Calculated properties

compound  space group  case  functional  remark  net magnetization [μB/atom]
RhPt6Cu  P4/mmm  -  r2SCAN meta-GGA  -  0.3
monoclinic Cu2Mo2O5  P21/c, no. 14  -  r2SCAN meta-GGA  the magnetic order is undecided  0.0
orthorhombic Ba2RhO5  Pnma, no. 62  -  r2SCAN meta-GGA  -  0.0
monoclinic CsTlNiI4  P21/m, no. 11  -  r2SCAN+U+rVV10  -  0.0
orthorhombic Ba5Bi3O11  Amm2, no. 38  -  r2SCAN meta-GGA  -  0.0
tetragonal Sc2IrCo  P4/mmm, no. 123  -  BLYP  -  0.1
orthorhombic Ce2O(PO4)2  Cmce, no. 64  -  r2SCAN meta-GGA  -  0.0
trigonal Hf2Pb2N  P-3m1, no. 164  -  r2SCAN meta-GGA  -  0.0
NaFe2Si2  I4/mmm  -  r2SCAN meta-GGA  -  0.7
orthorhombic CoRu  Pmma, no. 51  -  r2SCAN meta-GGA  -  0.0
orthorhombic Sr3LaTi4N8  Cmm2, no. 35  -  r2SCAN meta-GGA  -  0.0
RhCo2Ni  Pmm2  -  PBEsol+SOC  -  1.2
monoclinic MnAsTe4  P2/m, no. 10  -  r2SCAN+rVV10  -  0.4
AgMnF6  P-1  -  HSE06 hybrid DFT  the magnetic order is undecided  0.2
CoNi2Ga4  I4/mmm  -  r2SCAN meta-GGA  -  0.2
rhombohedral Ca2MnNpO6  R-3, no. 148  -  r2SCAN+U  -  0.6
monoclinic CoPt2Ni8  C2/m, no. 12  +1% (010) biaxial strain, out-of-plane dimension fixed  HSE06 hybrid DFT  -  0.9
tetragonal NiPtPoO6  P42nm, no. 102  -  r2SCAN+U  -  0.0
triclinic La10Mg5Ga2Ge3O29  P1, no. 1  -  r2SCANh  -  0.0
rhombohedral CoPdPt2  R3m, no. 160  -  r2SCAN meta-GGA  -  0.7
trigonal Na2Pd3PtSe6  P-3m1, no. 164  -  r2SCAN+rVV10  -  0.0
rhombohedral HgZnS2  R3m, no. 160  -  HSE06+D3  -  0.0
cubic C4H12Br4FeP  F-43m, no. 216  P = 0.5 GPa  rVV10  -  0.2
hexagonal Ta2CoAl3  P63/mmc, no. 194  -  r2SCAN meta-GGA  -  0.0